Simulation summary

1. NiPtAl2 [P4/mmm]: r2SCAN electrons per atom (filled shells, Ni 3d) 9.0, band centre from the Fermi level (filled shells, Ni 3d) -2.18 eV, electrons per atom (filled shells, Pt 5d) 9.1, band centre from the Fermi level (filled shells, Pt 5d) -4.77 eV, electrons per atom (filled shells, Al 3p) 2.3, band centre from the Fermi level (filled shells, Al 3p) -4.93 eV
2. orthorhombic CsEuSiS<sub>4</sub> [P2<sub>1</sub>2<sub>1</sub>2<sub>1</sub>, orthorhombic]: r2SCAN+rVV10 mean electron effective mass 14.00 m_e